* Cu2Mg(PO4)2 (P1, No. 1), (100) facet, terminated by a half layer of Cu, with O, O and Cu beneath, from the bulk band edges: r²SCAN surface electron affinity χ 5.3 eV
* CaCrF6 (R-3), (01-12) surface, ending in F over 2 F, from the bulk band edges: HSE surface electron affinity χ 6.9 eV
* monoclinic Sr2CdWO6, (001) facet, O-terminated, with 2 Sr beneath, from the bulk band edges: r²SCAN surface electron affinity χ 0.9 eV
* AsSe2 (C2/m, No. 12), (001) facet, Se-terminated, with AsSe beneath, from the bulk band edges: HSE surface electron affinity χ 4.0 eV
* CuInSeS (Cc, No. 9), (010) facet, Se-terminated, with In beneath, from the bulk band edges: r²SCAN surface electron affinity χ 4.8 eV
* InAl7N8 (Cm), (001) surface, ending in InAlN2 over Al2N2, from the bulk band edges: r²SCAN surface electron affinity χ 1.8 eV
* CaCu2F8 (I422, No. 97), (101) facet, F-terminated, with F beneath, from the bulk band edges: r²SCAN surface electron affinity χ 8.3 eV
* aluminium selenate (Al2(SeO4)3) (R-3, No. 148), (10-14) facet, O-terminated, with O and AlO beneath, from the bulk band edges: HSE surface electron affinity χ 3.8 eV